DFT results

Q: What does r2SCAN give for the strontium scandium tantalum sulfide Sr₂ScTaS₆ in P2₁/c?
A: The formation energy is -1.92 eV per atom.

Task: estimate the r2SCAN+D3(BJ) result for C2N2S in Cmce.
Answer: formation energy 0.59 eV per atom

Task: estimate the r2SCAN result for the barium copper tin antimonide BaCuSnSb in Cmcm.
Answer: formation energy -0.58 eV per atom

Task: estimate the LDA result for Ge₂SnF₈ in C2/m (remark: doubtful: it includes the strain energy of another functional's geometry).
Answer: formation energy -2.45 eV per atom

Task: estimate the r2SCAN result for intermetallic Sc₂RuAl in P4/mmm.
Answer: formation energy -0.62 eV per atom

Task: estimate the r2SCAN result for NaGdO2 in I41/amd.
Answer: formation energy -2.95 eV per atom

Q: What does HSE06 give for intermetallic Nb₈V₂Mo in C2/m (remark: doubtful: it includes the strain energy of another functional's geometry)?
A: The formation energy is 0.01 eV per atom.

Q: What does r2SCAN give for the lanthanum iridium germanide La₂IrGe₂ in C2/m?
A: The formation energy is -0.95 eV per atom.